Computed values

formula; space group; case; theory; remark; result
orthorhombic Ca3LaSe4; Cmmm; -; r2SCAN+rVV10; -; density of electronic states at εF 0.26 per eV per atom
orthorhombic TiNbRu4Al2; Pmm2; -; SevenNet-l3i5 (machine-learned potential); -; lowest zone-center optical phonon frequency (negative if imaginary) 30.02 cm^-1
BaSiF6; R-3m; -; r2SCAN with HSE06 band edges; only lower bounds; "p-type pinning level above the valence band edge 0.08 eV; n-type pinning energy below the conduction band minimum 2.44 eV"
monoclinic Cd31PoSe24S8; Cm; -; HSEsol; -; atomic volume 27.4 Å3/atom
orthorhombic SrAuSn2; Cmcm; +2% uniaxial strain along [100]; r²SCAN; -; atomic volume 27.9 Å3/atom
monoclinic Ag3TiF9; Cc; -; r²SCAN; -; "electron DOS effective mass 6.2 m_e; Nc at room temperature 3.9e+20 per cm³; separation between the lowest conduction band and the next one of the same spin 0.04 eV; hole effective mass mh* 21 m_e; DOS effective mass m*_DOS (holes) 13 m_e; effective density of states in the valence band at room temperature 1.1e+21 per cm³"
rhombohedral CaIn2BaCl6; R3; -; PET-OMAD-S (machine-learned potential); -; "shear modulus (VRH average) 5.02 GPa; Hill-averaged Young's modulus 13.84 GPa; elastic stiffness c11 30.16 GPa; elastic stiffness c12 23.34 GPa; elastic stiffness c13 14.99 GPa; elastic stiffness c33 17.85 GPa"
tetragonal TaO(PO4); P4/n; -; r²SCAN; -; cohesive energy with SOC 6.38 eV per atom
monoclinic LiSrYSe3; C2/m; -; r2SCAN+rVV10; -; "average volume of lithium atoms by Bader partitioning 4.0 Å3; average volume of strontium atoms by Bader partitioning 19.4 Å3; average volume of yttrium atoms by Bader partitioning 15.0 Å3; average volume of selenium atoms by Bader partitioning 37.7 Å3"
rhombohedral Sc4Co2Ir; R-3m; -; r²SCAN; -; "plasma energy 2.10 eV; RMS Fermi velocity 2.95 ×10⁵ m/s; ρ0λ product 36.0 ×10⁻¹⁶ Ω m²; ωp,min 2.06 eV; largest principal plasma frequency 2.12 eV; product of resistivity and electron mean free path along the most favourable axis 35.0 ×10⁻¹⁶ Ω m²"
rhombohedral CaAs2S4; R-3m; -; SevenNet-l3i5+D3(BJ) (machine-learned potential); -; "elastic stiffness c44 28.80 GPa; Poisson's ratio (Voigt–Reuss–Hill average) 0.315"
tetragonal SrTe3O8; P42/m; (120) surface plane; r²SCAN; may be polar; specific surface energy 0.84 J/m²
monoclinic C4H12N12Na2O6; C2/m; holes; r2SCAN + spin-orbit coupling; The holes are so heavy that they may hop rather than move in bands, which the calculation assumes; "maximum power factor per unit relaxation time (PF/τ) at room temperature 1.3 ×10¹⁰ W/(m K² s); maximum power factor per unit relaxation time (PF/τ) at 600 K 0.73 ×10¹⁰ W/(m K² s); maximum power factor per unit relaxation time (PF/τ) at 900 K 0.53 ×10¹⁰ W/(m K² s)"
ZrNi2Si; P63/mmc; -; SevenNet-l3i5 (machine-learned potential); -; ΔEf -0.74 eV per atom
BaY3F11; P-1; -; r²SCAN; -; "barium 5p occupation number per atom 5.9; centroid of the occupied Ba 5p PDOS (E_VBM = 0) -8.32 eV; yttrium 4d occupation number per atom 0.9; centroid of the occupied Y 4d PDOS (E_VBM = 0) -2.45 eV; fluorine 2p occupation number per atom 5.6; centroid of the occupied F 2p PDOS (E_VBM = 0) -1.59 eV"
PtCu12Au3; P4/mmm; -; r²SCAN; -; "shear modulus G 59.5 GPa; elastic modulus (E) 160 GPa; Poisson's ratio σ 0.34; ρ 12.5 g/cm³; bulk modulus 169 GPa; universal anisotropic index 1.0"
tetragonal K2Cs2SSe; P4mm; -; vdW-DF-cx; -; electron effective mass m* 0.35 m_e
orthorhombic Li2AcAlS4; Ama2; -; r²SCAN; -; compression modulus 58 GPa
monoclinic Li4ZrS4; C2/m; -; r²SCAN; -; calculated minimum direct band gap 1.57 eV
Ba4RhI2Cl; P2/m; -; r2SCAN+rVV10; -; density of electronic states at εF 0.62 per eV per atom
monoclinic Sn2PtS3Se3; Cm; at 3 GPa; DD-RSH-CAM; -; calculated E_gap 1.06 eV
WRu2Pt4; C2/m; -; r²SCAN; -; ρλ along the worst axis 10.3 ×10⁻¹⁶ Ω m²
rhombohedral NaCa2GaCl6; R3; -; r2SCAN+rVV10; -; "zz component of the Na electric-field-gradient tensor in its principal axis system 0.23 ×10²¹ V/m²; asymmetry parameter of the electric field gradient at Na 0.00; Na quadrupolar coupling constant CQ (absolute value) 0.576 MHz; highest NQR transition frequency for Na 0.288 MHz; zz component of the Ga electric-field-gradient tensor in its principal axis system 1.27 ×10²¹ V/m²; asymmetry parameter of the electric field gradient at Ga 0.00"
monoclinic C6H18N2O6S2Zn; C2/c; -; r2SCAN+rVV10; -; "nitrogen 2p occupation number per atom 3.9; centroid of the occupied N 2p PDOS (E_VBM = 0) -7.37 eV; hydrogen 1s occupation number per atom 0.6; centroid of the occupied H 1s PDOS (E_VBM = 0) -5.68 eV; zinc 3d occupation number per atom 9.9; centroid of the occupied Zn 3d PDOS (E_VBM = 0) -4.70 eV"
monoclinic ScPd6Sb2; C2/m; -; r²SCAN; -; "ε2^inter(3 eV) 12; ε2^inter(5 eV) 7.8"
orthorhombic CrMoF7; Cmcm; -; r2SCAN+U+rVV10; -; "ρ 3.57 g/cm³; decomposition energy (negative if stable) 146 meV/atom"
Ra3Ta2VO9; P-3m1; -; r2SCAN+U; -; net magnetic moment μ 0.00 μB/atom
tetragonal V5SiC2; I4/mcm; dilute Al impurity; r²SCAN; it replaces Si; "E_sol at the solubility limit 0.94 eV; relaxation volume ΔV_rel 2.9 Å³ per solute atom"
Ba6Ag2Zn; Fmmm; -; r2SCAN+rVV10; -; atomic volume 42.4 Å3/atom
delafossite AgInO2; R-3m; +1.6% biaxial strain in the (11-20) plane; optB88-vdW; -; "strain energy Es 5.517 meV/atom; average in-plane stress (tensile positive) 3.730 GPa"
cubic BaCuGe; P213; -; r²SCAN; -; "mean net atomic charge of Ba from Bader analysis 1.20 e; mean net atomic charge of Cu from Bader analysis -0.37 e; mean net atomic charge of Ge from Bader analysis -0.83 e"
tetragonal LiBSe2; I-42d; -1% uniaxial strain along [001]; MACE-MPA-0 (machine-learned potential); -; "strain energy Es 0.221 meV/atom; uniaxial stress (+ tensile, − compressive) -0.389 GPa"